First-principles data

We ran r2SCAN on hexagonal intermetallic LiPdPb (No. 194) and found that its ratio of absorption cross-section to particle volume for a small sphere suspended in water at wavelengths of 400 to 700 nm is 27 μm²/μm³ and its ratio of absorption cross-section to particle volume for a small sphere suspended in water at wavelengths of 700 to 1350 nm is 3.5 μm²/μm³.
We ran r²SCAN+rVV10 on RbKHg2As2 (P-3m1) and found that its ratio of absorption cross-section to particle volume for a small sphere suspended in water at wavelengths of 400 to 700 nm is 7.9 μm²/μm³ and its ratio of absorption cross-section to particle volume for a small sphere suspended in water at wavelengths of 700 to 1350 nm is 3.8 μm²/μm³.
We ran r2SCAN on Zr2AuAl (P4/mmm) and found that its ratio of absorption cross-section to particle volume for a small sphere suspended in water at wavelengths of 400 to 700 nm is 16 μm²/μm³ and its ratio of absorption cross-section to particle volume for a small sphere suspended in water at wavelengths of 700 to 1350 nm is 5.5 μm²/μm³.
When tetragonal intermetallic LaCoZnGa2 (No. 123) is calculated with r2SCAN, the ratio of absorption cross-section to particle volume for a small sphere suspended in water at wavelengths of 400 to 700 nm is 11 μm²/μm³ and the ratio of absorption cross-section to particle volume for a small sphere suspended in water at wavelengths of 700 to 1350 nm is 4.5 μm²/μm³.
When tetragonal intermetallic NiIr2 (No. 139) is calculated with r2SCAN, the ratio of absorption cross-section to particle volume for a small sphere suspended in water at wavelengths of 400 to 700 nm is 8.7 μm²/μm³ and the ratio of absorption cross-section to particle volume for a small sphere suspended in water at wavelengths of 700 to 1350 nm is 1.9 μm²/μm³.
We ran r2SCAN on tetragonal intermetallic TaCu3Zn2 (No. 123) and found that its ratio of absorption cross-section to particle volume for a small sphere suspended in water at wavelengths of 400 to 700 nm is 23 μm²/μm³ and its ratio of absorption cross-section to particle volume for a small sphere suspended in water at wavelengths of 700 to 1350 nm is 2.4 μm²/μm³.
When Y5Ni3 (P63/mcm) is calculated with r2SCAN, the ratio of absorption cross-section to particle volume for a small sphere suspended in water at wavelengths of 400 to 700 nm is 16 μm²/μm³ and the ratio of absorption cross-section to particle volume for a small sphere suspended in water at wavelengths of 700 to 1350 nm is 5.7 μm²/μm³.
We ran r2SCAN on Ni8Si2As (C2/m) and found that its ratio of absorption cross-section to particle volume for a small sphere suspended in water at wavelengths of 400 to 700 nm is 20 μm²/μm³ and its ratio of absorption cross-section to particle volume for a small sphere suspended in water at wavelengths of 700 to 1350 nm is 5.5 μm²/μm³.
When L12 LaPd3 is calculated with r2SCAN, the ratio of absorption cross-section to particle volume for a small sphere suspended in water at wavelengths of 400 to 700 nm is 8.3 μm²/μm³ and the ratio of absorption cross-section to particle volume for a small sphere suspended in water at wavelengths of 700 to 1350 nm is 6.9 μm²/μm³.
We ran r2SCAN on ScZrRu (Ima2) and found that its ratio of absorption cross-section to particle volume for a small sphere suspended in water at wavelengths of 400 to 700 nm is 13 μm²/μm³ and its ratio of absorption cross-section to particle volume for a small sphere suspended in water at wavelengths of 700 to 1350 nm is 4.6 μm²/μm³.
We ran r2SCAN on orthorhombic vanadium monophosphide (No. 62) and found that its ratio of absorption cross-section to particle volume for a small sphere suspended in water at wavelengths of 400 to 700 nm is 14 μm²/μm³ and its ratio of absorption cross-section to particle volume for a small sphere suspended in water at wavelengths of 700 to 1350 nm is 4.1 μm²/μm³.
We ran r2SCAN on orthorhombic intermetallic Sc5RuIn2 (No. 55) and found that its ratio of absorption cross-section to particle volume for a small sphere suspended in water at wavelengths of 400 to 700 nm is 16 μm²/μm³ and its ratio of absorption cross-section to particle volume for a small sphere suspended in water at wavelengths of 700 to 1350 nm is 5.2 μm²/μm³.
When Mg6PdAu5 (Immm) is calculated with r2SCAN, the ratio of absorption cross-section to particle volume for a small sphere suspended in water at wavelengths of 400 to 700 nm is 11 μm²/μm³ and the ratio of absorption cross-section to particle volume for a small sphere suspended in water at wavelengths of 700 to 1350 nm is 2.3 μm²/μm³.
We ran r2SCAN on tetragonal intermetallic Ba2Zn3Ga4Sn (No. 115) and found that its ratio of absorption cross-section to particle volume for a small sphere suspended in water at wavelengths of 400 to 700 nm is 13 μm²/μm³ and its ratio of absorption cross-section to particle volume for a small sphere suspended in water at wavelengths of 700 to 1350 nm is 6.3 μm²/μm³.
When monoclinic intermetallic Sr3Pd2Zn4 (No. 12) is calculated with r2SCAN, the ratio of absorption cross-section to particle volume for a small sphere suspended in water at wavelengths of 400 to 700 nm is 29 μm²/μm³ and the ratio of absorption cross-section to particle volume for a small sphere suspended in water at wavelengths of 700 to 1350 nm is 8.1 μm²/μm³.
When Ti2FeGa (P4/mmm) is calculated with r2SCAN, the ratio of absorption cross-section to particle volume for a small sphere suspended in water at wavelengths of 400 to 700 nm is 11 μm²/μm³ and the ratio of absorption cross-section to particle volume for a small sphere suspended in water at wavelengths of 700 to 1350 nm is 4.5 μm²/μm³.
When orthorhombic intermetallic Y4Ni3Pd (No. 25) is calculated with r2SCAN, the ratio of absorption cross-section to particle volume for a small sphere suspended in water at wavelengths of 400 to 700 nm is 19 μm²/μm³ and the ratio of absorption cross-section to particle volume for a small sphere suspended in water at wavelengths of 700 to 1350 nm is 5.5 μm²/μm³.
We ran r2SCAN on LaPdAl2Ge (I4mm) and found that its ratio of absorption cross-section to particle volume for a small sphere suspended in water at wavelengths of 400 to 700 nm is 13 μm²/μm³ and its ratio of absorption cross-section to particle volume for a small sphere suspended in water at wavelengths of 700 to 1350 nm is 4.8 μm²/μm³.
When orthorhombic intermetallic SrLa3Co (No. 65) is calculated with r2SCAN, the ratio of absorption cross-section to particle volume for a small sphere suspended in water at wavelengths of 400 to 700 nm is 20 μm²/μm³ and the ratio of absorption cross-section to particle volume for a small sphere suspended in water at wavelengths of 700 to 1350 nm is 6.4 μm²/μm³.
When tetragonal intermetallic Hf2Pd9Sn (No. 123) is calculated with r2SCAN, the ratio of absorption cross-section to particle volume for a small sphere suspended in water at wavelengths of 400 to 700 nm is 9.0 μm²/μm³ and the ratio of absorption cross-section to particle volume for a small sphere suspended in water at wavelengths of 700 to 1350 nm is 2.6 μm²/μm³.
When YMgRh2 (P4/mmm) is calculated with r2SCAN, the ratio of absorption cross-section to particle volume for a small sphere suspended in water at wavelengths of 400 to 700 nm is 24 μm²/μm³ and the ratio of absorption cross-section to particle volume for a small sphere suspended in water at wavelengths of 700 to 1350 nm is 5.1 μm²/μm³.
When ZrRhIrPt (Pmmm) is calculated with r2SCAN, the ratio of absorption cross-section to particle volume for a small sphere suspended in water at wavelengths of 400 to 700 nm is 8.0 μm²/μm³ and the ratio of absorption cross-section to particle volume for a small sphere suspended in water at wavelengths of 700 to 1350 nm is 4.6 μm²/μm³.
When Sc3Cu (Pnma) is calculated with r2SCAN, the ratio of absorption cross-section to particle volume for a small sphere suspended in water at wavelengths of 400 to 700 nm is 19 μm²/μm³ and the ratio of absorption cross-section to particle volume for a small sphere suspended in water at wavelengths of 700 to 1350 nm is 4.6 μm²/μm³.
When hexagonal ScNi6Si6 (scandium nickel silicide) (No. 191) is calculated with r2SCAN, the ratio of absorption cross-section to particle volume for a small sphere suspended in water at wavelengths of 400 to 700 nm is 13 μm²/μm³ and the ratio of absorption cross-section to particle volume for a small sphere suspended in water at wavelengths of 700 to 1350 nm is 6.1 μm²/μm³.
When Pd2PtGa8 (C2/m) is calculated with r2SCAN, the ratio of absorption cross-section to particle volume for a small sphere suspended in water at wavelengths of 400 to 700 nm is 12 μm²/μm³ and the ratio of absorption cross-section to particle volume for a small sphere suspended in water at wavelengths of 700 to 1350 nm is 3.0 μm²/μm³.
We ran r2SCAN on hexagonal intermetallic Sr2Ag3Sn6 (No. 189) and found that its ratio of absorption cross-section to particle volume for a small sphere suspended in water at wavelengths of 400 to 700 nm is 12 μm²/μm³ and its ratio of absorption cross-section to particle volume for a small sphere suspended in water at wavelengths of 700 to 1350 nm is 4.5 μm²/μm³.
When orthorhombic intermetallic Mn2Pd3In (No. 65) is calculated with r2SCAN, the ratio of absorption cross-section to particle volume for a small sphere suspended in water at wavelengths of 400 to 700 nm is 13 μm²/μm³ and the ratio of absorption cross-section to particle volume for a small sphere suspended in water at wavelengths of 700 to 1350 nm is 5.1 μm²/μm³.
When trigonal PbAlTeO6 (No. 163) is calculated with r2SCAN, the ratio of absorption cross-section to particle volume for a small sphere suspended in water at wavelengths of 400 to 700 nm is 11 μm²/μm³ and the ratio of absorption cross-section to particle volume for a small sphere suspended in water at wavelengths of 700 to 1350 nm is 10 μm²/μm³.
We ran r2SCAN on YGe2 (Cmmm) and found that its ratio of absorption cross-section to particle volume for a small sphere suspended in water at wavelengths of 400 to 700 nm is 17 μm²/μm³ and its ratio of absorption cross-section to particle volume for a small sphere suspended in water at wavelengths of 700 to 1350 nm is 5.5 μm²/μm³.
When tetragonal SrNiC (strontium nickel carbide) (No. 129) is calculated with r²SCAN+rVV10, the ratio of absorption cross-section to particle volume for a small sphere suspended in water at wavelengths of 400 to 700 nm is 34 μm²/μm³ and the ratio of absorption cross-section to particle volume for a small sphere suspended in water at wavelengths of 700 to 1350 nm is 6.9 μm²/μm³.
We ran r2SCAN on orthorhombic intermetallic CoPd (No. 65) and found that its ratio of absorption cross-section to particle volume for a small sphere suspended in water at wavelengths of 400 to 700 nm is 14 μm²/μm³ and its ratio of absorption cross-section to particle volume for a small sphere suspended in water at wavelengths of 700 to 1350 nm is 4.4 μm²/μm³.
We ran r2SCAN on Ba2Zr6O13 (C2/m) and found that its ratio of absorption cross-section to particle volume for a small sphere suspended in water at wavelengths of 400 to 700 nm is 4.9 μm²/μm³ and its ratio of absorption cross-section to particle volume for a small sphere suspended in water at wavelengths of 700 to 1350 nm is 14 μm²/μm³.